First-principles data

compound	space group	system	method	shear modulus [GPa]	Young's modulus [GPa]
Zr2Ir6B	Fm-3m, no. 225	-	DFT-PBE	142.8	365
CsLaO2	P-3m1, no. 164	-	r2SCAN+rVV10	11	29
NiMnO2(OH)2	P21/c, no. 14	-	DFT-r2SCAN	111	277
Ta5Ni4Os3	P4/mmm, no. 123	-	DFT-r2SCAN	78	213
MnFe	P4/mmm, no. 123	-	DFT-PBE	129	314
RuIrCu2Zn4	P4/mmm, no. 123	-	DFT-r2SCAN	63	168
Rb4Cu4Br7Cl4	P4/mmm, no. 123	spin polarisation off	r2SCAN+rVV10	15.2	39.4
SrCa(CO3)2	P21/m, no. 11	-	DFT-r2SCAN	21	58
CsGeIO6	P312, no. 149	-	r2SCAN+rVV10	30	78
PbSb2O6-type calcium metaantimonate	-	-	DFT-r2SCAN	57	147
BaPtPb3	I4mm	-	DFT-r2SCAN	17	47
Tl2PbSb2Te5	R3m	-	r2SCAN+rVV10	19	48
Mo4CoB3	I4/mcm, no. 140	-	DFT-PBE	149	383
CdSi4P4Cl2	P-3m1, no. 164	-	r2SCAN+rVV10	23.7	58.4
Ba2NBr	R-3m, no. 166	-	r2SCAN+rVV10	20	52
AmIn	P4/mmm, no. 123	-	DFT-r2SCAN	14.1	38